Computed values

When BiAl(BO3)2 (#5) is calculated with DFT-r2SCAN, the max. polar LO freq. is 1492 cm⁻¹.
When orthorhombic Sr$_{2}$MgHfS$_{5}$ (Cmc2$_{1}$, orthorhombic) is calculated with DFT-r2SCAN, the max. polar LO freq. is 436 cm⁻¹.
We ran DFT-r2SCAN on triclinic In$_{4}$Sn$_{3}$O$_{12}$ (P$\bar{1}$, triclinic) and found that its max. polar LO freq. is 714 cm⁻¹.
When monoclinic Sr$_{2}$Co(SeO$_{3}$)$_{2}$Cl$_{2}$ (P2$_{1}$/c, monoclinic) is calculated with r2SCAN+U and HSE06, the max. polar LO freq. is 855 cm⁻¹.
When tetragonal WOBr$_{4}$ (I4, tetragonal) is calculated with r2SCAN and r2SCAN+rVV10, the max. polar LO freq. is 841 cm⁻¹.
We ran r2SCAN+U and HSE06 on rhombohedral SrMo(BO$_{3}$)$_{2}$ (R$\bar{3}$, rhombohedral) and found that its max. polar LO freq. is 1381 cm⁻¹.
When triclinic Ba$_{2}$(C$_{3}$O$_{3}$N$_{3}$)(OCN) (P$\bar{1}$, triclinic) is calculated with DFT-r2SCAN, the max. polar LO freq. is 2267 cm⁻¹.
We ran r2SCAN+U and HSE06 on triclinic NiP$_{2}$TeO$_{8}$ (P$\bar{1}$, triclinic) and found that its max. polar LO freq. is 1275 cm⁻¹.
We ran r2SCAN and HSE06 on orthorhombic AuF$_{4}$ (Fdd2, orthorhombic) and found that its max. polar LO freq. is 657 cm⁻¹.
Experiment gives AgBr (Fm-3m) a zone-centre LO phonon of 138 cm⁻¹ (NaCl type). We ran DFT-r2SCAN on rock-salt AgBr (Fm$\bar{3}$m, cubic) and found that its max. polar LO freq. is 127 cm⁻¹.
We ran r2SCAN+U and HSE06 on rhombohedral KV(SO$_{4}$)$_{2}$ (R$\bar{3}$, rhombohedral) and found that its max. polar LO freq. is 1289 cm⁻¹.
When tetragonal ZnRuTaO$_{6}$ (P4$_{2}$nm, tetragonal) is calculated with r2SCAN and HSE06, the max. polar LO freq. is 848 cm⁻¹.
We ran DFT-r2SCAN on Y4O(NO3)(OH)9 (P21) and found that its max. polar LO freq. is 3834 cm⁻¹.
We ran r2SCAN and HSE06 on tetragonal NiC$_{4}$N$_{6}$ (P4$_{2}$/mnm, tetragonal) and found that its max. polar LO freq. is 2353 cm⁻¹.
We ran DFT-r2SCAN on cubic K$_{2}$SiF$_{6}$ and found that its max. polar LO freq. is 807 cm⁻¹.
We ran DFT-r2SCAN on chalcopyrite AgAlSe$_{2}$ and found that its max. polar LO freq. is 389 cm⁻¹.
We ran r2SCAN+U and HSE06 on monoclinic Fe(SeO$_{3}$)F (P2$_{1}$/c, monoclinic) and found that its max. polar LO freq. is 862 cm⁻¹.
We ran r2SCAN+U and HSE06 on AgMoF6 (P-1) and found that its max. polar LO freq. is 720 cm⁻¹.
When tetragonal CrSnAsO$_{6}$ (P4$_{2}$nm, tetragonal) is calculated with r2SCAN+U and HSE06, the max. polar LO freq. is 800 cm⁻¹.
We ran DFT-r2SCAN on tetragonal Li$_{2}$CaHfF$_{8}$ (I$\bar{4}$, tetragonal) and found that its max. polar LO freq. is 602 cm⁻¹.
When tetragonal CoZrSbO$_{6}$ (P4$_{2}$nm, tetragonal) is calculated with r2SCAN+U and HSE06, the max. polar LO freq. is 785 cm⁻¹.
When hexagonal antiperovskite Ba$_{3}$SbN is calculated with r2SCAN and r2SCAN+rVV10, the max. polar LO freq. is 394 cm⁻¹.
When monoclinic Ag$_{2}$MgSiSe$_{3}$S (Cm, monoclinic) is calculated with DFT-r2SCAN, the max. polar LO freq. is 496 cm⁻¹.
We ran DFT-r2SCAN on Cs2PtH4 (P42/mnm) and found that its max. polar LO freq. is 1707 cm⁻¹.
When rhombohedral MnPt$_{3}$O$_{8}$ (R$\bar{3}$m, rhombohedral) is calculated with r2SCAN+rVV10 and HSE06, the max. polar LO freq. is 667 cm⁻¹.
We ran r2SCAN and r2SCAN+rVV10 on monoclinic Zr(H$_{2}$PO$_{4}$)(PO$_{4}$)·2H$_{2}$O (P2$_{1}$, monoclinic) and found that its max. polar LO freq. is 3621 cm⁻¹.
When rhombohedral Ca$_{3}$Sb$_{2}$Te$_{2}$S$_{4}$ (R$\bar{3}$m, rhombohedral) is calculated with r2SCAN and r2SCAN+rVV10, the max. polar LO freq. is 335 cm⁻¹.
We ran r2SCAN+U and HSE06 on cubic Ba$_{2}$MnSnO$_{6}$ (Fm$\bar{3}$m, cubic) and found that its max. polar LO freq. is 685 cm⁻¹.
When monoclinic Mg$_{2}$NiO$_{3}$ (C2/m, monoclinic) is calculated with r2SCAN+U and HSE06, the max. polar LO freq. is 688 cm⁻¹.
We ran DFT-r2SCAN on HfAuAl (F-43m) and found that its max. polar LO freq. is 262 cm⁻¹.
When triclinic C$_{10}$H$_{16}$Li$_{4}$N$_{2}$O$_{10}$ (P$\bar{1}$, triclinic) is calculated with r2SCAN and r2SCAN+rVV10, the max. polar LO freq. is 3721 cm⁻¹.
When rhombohedral Sc$_{6}$SeO$_{12}$ (R$\bar{3}$, rhombohedral) is calculated with DFT-r2SCAN, the max. polar LO freq. is 747 cm⁻¹.